First-principles data

| formula | symmetry | system | theory | remark | result | measured |
|---|---|---|---|---|---|---|
| tetragonal Ba2CaPd4In3 | P-4m2 | - | r2SCAN | - | volume 25.6 Å3/atom | - |
| tetragonal CaNiSn3 | I4mm | - | r2SCAN | - | bulk modulus B 67 GPa | - |
| monoclinic Ca6Se5 | C2/m | - | r2SCAN+rVV10 | - | CBM effective mass 0.60 m_e | - |
| tetragonal TaNb2Ir | P42/mmc | - | r2SCAN | - | 5d orbital population per Ta atom (occupied states) 3.9; barycentre of the filled part of the Ta 5d band referenced to the Fermi energy -2.53 eV; 4d orbital population per Nb atom (occupied states) 4.2; barycentre of the filled part of the Nb 4d band referenced to the Fermi energy -2.52 eV; 5d orbital population per Ir atom (occupied states) 7.8; barycentre of the filled part of the Ir 5d band referenced to the Fermi energy -3.65 eV | - |
| monoclinic KLiYF5 | P21/c | Y self-interstitial | r2SCAN with HSE06 band edges | further charges may be stable | N_unpaired (q = +3) 0.00; N_unpaired (q = +2) 1; N_unpaired (q = +1) 0.00; N_unpaired (q = 0) 1; N_unpaired (q = -3) 0.00 | - |
| α-ThSi2-type AmSi2 | - | - | r2SCAN | - | 6d orbital population per Am atom (occupied states) 2.3; barycentre of the filled part of the Am 6d band referenced to the Fermi energy -3.51 eV; 5f orbital population per Am atom (occupied states) 6.6; barycentre of the filled part of the Am 5f band referenced to the Fermi energy -0.79 eV; 3p orbital population per Si atom (occupied states) 2.7; barycentre of the filled part of the Si 3p band referenced to the Fermi energy -3.96 eV | - |
| Bi2MoSbO8 | Cmmm | - | r2SCAN+U | - | bulk modulus B 156 GPa | - |
| Nb2Fe | I4/mcm | - | PET-OMat-S (machine-learned potential) | - | softest optical mode frequency at q = 0 (negative if unstable) 78.31 cm⁻¹ | - |
| SiF4 | I-43m | at 6 GPa | LAK | - | calculated energy band gap 8.81 eV | - |
| AgGa5 | Cmmm | - | r2SCAN | - | average QTAIM atomic volume of Ag 18.7 Å3; average QTAIM atomic volume of Ga 17.4 Å3 | - |
| trigonal Cs2LaCeS4 | P-3m1 | - | r2SCAN+rVV10 | - | net magnetization 0.12 μB/atom | - |
| trigonal CsCdCrCl6 | P312 | - | HSE06 | - | largest unsigned sphere-projected magnetic moment among chromium sites 2.77 μB | - |
| tetragonal NdNiSb2 | P4/nmm | 121Sb Mössbauer spectroscopy | r2SCAN | - | site-averaged isomer shift δ_IS (rel. to InSb) 0.23 mm/s | - |
| orthorhombic CuSe | Cmcm | - | r2SCAN | - | CIE 1976 lightness 63; a* -12; color parameter b* 10; CIELAB chroma 16 | - |
| Heusler Co2MnGa | Fm-3m | +4.5% uniaxial strain along [111] | WC | - | net magnetization 1.03 μB/atom | unstrained Co2MnGa (L21, Fm-3m): saturation moment per atom 1.01 μB (spontaneous magnetisation at 4.2 or 5 K) |
| double perovskite Ca2MgWO6 | - | p-type transport | r2SCAN + SOC | The holes are so heavy that they may hop rather than move in bands, which the calculation assumes | Seebeck coefficient at 300 K and a carrier concentration of 1e+18 cm⁻³ 796 μV K⁻¹; Seebeck coefficient at 300 K and a carrier concentration of 1e+19 cm⁻³ 598 μV K⁻¹; Seebeck coefficient at 300 K and a carrier concentration of 1e+20 cm⁻³ 401 μV K⁻¹; Seebeck coefficient at 300 K and a carrier concentration of 1e+21 cm⁻³ 211 μV K⁻¹ | - |
| orthorhombic LiRhGeO4 | Imma | - | r2SCAN | - | bulk modulus B 147 GPa | - |
| tetragonal CdZnTe2 | P-4m2 | Te on the Cd site | r2SCAN+rVV10 with HSE06 band edges | - | (-1/-2) thermodynamic transition level above the valence band edge 1.41 eV; (-1/-2) thermodynamic transition level below the conduction band edge 0.41 eV | - |
| orthorhombic InGaSe2 | Imma | - | PBEsol | - | formation enthalpy -0.41 eV per atom | - |
| monoclinic Na4Mn5O12 | C2 | - | r2SCAN | - | formation enthalpy -2.04 eV per atom | - |
| half-Heusler LiCdP | F-43m | on the r2SCAN structure | DD-r2SCANH with spin-orbit coupling | - | calculated direct band gap 1.59 eV | band gap 1.3 eV (half-Heusler) |
| tetragonal Cs2SeF2Cl4 | I4/mmm | +1.5% uniaxial strain along [110] | r2SCAN | - | softest optical mode frequency at q = 0 (negative if unstable) -28.70 cm⁻¹; ε_∞ (isotropic average) 2.859; static refractive index n(0) averaged over directions 1.691 | - |
| rhombohedral BeHg4S4Se | R3m | - | MACE-MPA-0 (machine-learned potential) | - | volume 25.1 Å3/atom | - |
| cubic Ta2MnRu | Fm-3m | - | r2SCAN | - | volume 14.9 Å3/atom | - |